Simulation summary

Task: estimate the DFT (r2SCAN) result for TiAg3Zn12 (P4/mmm).
Answer: nearest neighbours (Zn–Zn) 2.67 Å, nearest neighbours (Ag–Zn) 2.69 Å and nearest neighbours (Ti–Zn) 2.71 Å

Q: What does r2SCAN+rVV10 give for RbAgScCl5 (C2/c)?
A: The nearest neighbours (Sc–Cl) is 2.46 Å, the nearest neighbours (Ag–Cl) is 2.56 Å and the nearest neighbours (Rb–Cl) is 3.22 Å.

Q: What does DFT (r2SCAN) give for YScAu2Si2 (P3m1)?
A: The nearest neighbours (Au–Si) is 2.51 Å, the nearest neighbours (Sc–Au) is 2.84 Å and the nearest neighbours (Y–Si) is 2.95 Å.

Q: What does r2SCAN+rVV10 give for cesium nonachlorodibismuthate (P-3m1)?
A: The nearest neighbours (Bi–Cl) is 2.58 Å and the nearest neighbours (Cs–Cl) is 3.73 Å.

Task: estimate the DFT (r2SCAN) result for Sc2HfFe9 (R-3m).
Answer: nearest neighbours (Fe–Fe) 2.43 Å, nearest neighbours (Hf–Fe) 2.85 Å and nearest neighbours (Sc–Fe) 2.87 Å

Q: What does r2SCAN+rVV10 give for Bi3TeS2 (P-3m1)?
A: The nearest neighbours (Bi–S) is 2.75 Å, the nearest neighbours (Bi–Bi) is 2.99 Å and the nearest neighbours (Bi–Te) is 3.03 Å.

Q: What does DFT (r2SCAN) give for Fe2Sr2Si2C (C2/m)?
A: The nearest neighbours (Fe–C) is 1.78 Å, the nearest neighbours (Fe–Si) is 2.29 Å and the nearest neighbours (Sr–C) is 2.80 Å.

Q: What does r2SCAN+U give for CuNa2P4O12 (C2/c)?
A: The nearest neighbours (P–O) is 1.48 Å, the nearest neighbours (Cu–O) is 1.94 Å and the nearest neighbours (Na–O) is 2.27 Å.

Task: estimate the r2SCAN+rVV10 result for MnEuFrSe3 (Cmcm).
Answer: nearest neighbours (Mn–Se) 2.46 Å, nearest neighbours (Eu–Se) 2.94 Å and nearest neighbours (Fr–Se) 3.71 Å

Task: estimate the r2SCAN+rVV10 result for C24H30N6O6S4 (P-1).
Answer: nearest neighbours (H–N) 1.01 Å, nearest neighbours (C–H) 1.08 Å, nearest neighbours (C–N) 1.33 Å, nearest neighbours (C–C) 1.37 Å, nearest neighbours (O–S) 1.46 Å and nearest neighbours (C–S) 1.71 Å

Task: estimate the r2SCAN+rVV10 result for Sb2TeSe5 (Cmcm).
Answer: nearest neighbours (Te–Se) 2.54 Å and nearest neighbours (Sb–Se) 2.64 Å

Q: What does DFT (r2SCAN) give for Ac2HfP2N6 (R-3m)?
A: The nearest neighbours (P–N) is 1.62 Å, the nearest neighbours (Hf–N) is 2.15 Å and the nearest neighbours (Ac–N) is 2.87 Å.

Task: estimate the r2SCAN+rVV10 result for Pb3Tl2Br8 (C2/m).
Answer: nearest neighbours (Pb–Br) 2.95 Å and nearest neighbours (Tl–Br) 3.24 Å

Q: What does DFT (r2SCAN) give for ZnPt9Ni2 (P4/mmm)?
A: The nearest neighbours (Ni–Pt) is 2.71 Å, the nearest neighbours (Pt–Pt) is 2.72 Å and the nearest neighbours (Pt–Zn) is 2.73 Å.

Q: What does DFT (r2SCAN) give for SrZnPoO (P63mc)?
A: The nearest neighbours (Zn–O) is 1.89 Å, the nearest neighbours (Sr–O) is 2.51 Å and the nearest neighbours (Zn–Po) is 2.73 Å.

Task: estimate the DFT (r2SCAN) result for Tl2CuAsO4 (P21).
Answer: nearest neighbours (As–O) 1.68 Å, nearest neighbours (Cu–O) 1.83 Å and nearest neighbours (Tl–O) 2.57 Å

Q: What does DFT (r2SCAN) give for Ga4AgPt3Ca2 (P-4m2)?
A: The nearest neighbours (Pt–Ga) is 2.46 Å, the nearest neighbours (Ag–Ga) is 2.56 Å and the nearest neighbours (Ca–Pt) is 3.26 Å.

Q: What does DFT (r2SCAN) give for Pb6B10O21 (P-1)?
A: The nearest neighbours (B–O) is 1.34 Å and the nearest neighbours (Pb–O) is 2.25 Å.

Q: What does DFT (r2SCAN) give for In4Ag2Zr3 (C2/m)?
A: The nearest neighbours (Ag–In) is 2.70 Å, the nearest neighbours (Zr–Ag) is 3.12 Å and the nearest neighbours (Zr–In) is 3.12 Å.

Q: What does r2SCAN+rVV10 give for C20H22N4O6S2 (P-1)?
A: The nearest neighbours (O–S) is 1.53 Å.

Q: What does DFT (r2SCAN) give for Ti2MnPt (Fm-3m)?
A: The nearest neighbours (Ti–Mn) is 2.70 Å and the nearest neighbours (Ti–Pt) is 2.70 Å.

Q: What does r2SCAN+rVV10 give for AgRb2Cl3F (Immm)?
A: The nearest neighbours (Ag–F) is 2.24 Å, the nearest neighbours (Ag–Cl) is 2.47 Å and the nearest neighbours (Rb–Cl) is 3.21 Å.

Task: estimate the DFT (r2SCAN) result for ZrMgY2O6 (P21/c).
Answer: nearest neighbours (Mg–O) 2.07 Å, nearest neighbours (Zr–O) 2.07 Å and nearest neighbours (Y–O) 2.23 Å

Task: estimate the r2SCAN+rVV10 result for CaI4 (P-1).
Answer: nearest neighbours (I–I) 2.84 Å and nearest neighbours (Ca–I) 3.14 Å

Q: What does r2SCAN+rVV10 give for Al2Se2S (Imm2)?
A: The nearest neighbours (Al–S) is 2.18 Å and the nearest neighbours (Al–Se) is 2.42 Å.

Task: estimate the DFT (r2SCAN) result for La2Pd3CuSb4 (P-4m2).
Answer: nearest neighbours (Pd–Sb) 2.62 Å, nearest neighbours (Cu–Sb) 2.67 Å and nearest neighbours (La–Pd) 3.43 Å

Q: What does DFT (r2SCAN) give for GaVTiC (P-3m1)?
A: The nearest neighbours (V–C) is 2.03 Å, the nearest neighbours (Ti–C) is 2.08 Å and the nearest neighbours (V–Ga) is 2.72 Å.

Q: What does DFT (r2SCAN) give for AlGaIr2Ti2 (P-6m2)?
A: The nearest neighbours (Ir–Al) is 2.53 Å, the nearest neighbours (Ir–Ga) is 2.53 Å and the nearest neighbours (Ti–Ti) is 2.61 Å.

Task: estimate the r2SCAN+rVV10 result for RbCrP2Se7 (C2).
Answer: nearest neighbours (P–Se) 2.18 Å, nearest neighbours (Cr–Se) 2.53 Å and nearest neighbours (Rb–Se) 3.49 Å

Q: What does r2SCAN+rVV10 give for C9H10Br2N2O3 (P-1)?
A: The nearest neighbours (H–N) is 1.01 Å, the nearest neighbours (H–O) is 1.01 Å, the nearest neighbours (C–H) is 1.08 Å, the nearest neighbours (C–O) is 1.22 Å, the nearest neighbours (C–N) is 1.34 Å and the nearest neighbours (C–C) is 1.38 Å.

Task: estimate the DFT (r2SCAN) result for Ru3PrB2 (P6/mmm).
Answer: nearest neighbours (Ru–B) 2.21 Å and nearest neighbours (Pr–Pr) 3.03 Å

Q: What does DFT (r2SCAN) give for Ra2La2MgTi3O12 (R-3m)?
A: The nearest neighbours (Ti–O) is 1.89 Å, the nearest neighbours (Mg–O) is 2.05 Å, the nearest neighbours (La–O) is 2.68 Å and the nearest neighbours (Ra–O) is 2.85 Å.